1. hafnium tin sulfide (HfSnS4) in P2/m, 2D sheet, 2 layers thick: rev-vdW-DF2 cleavage energy 0.30 J/m²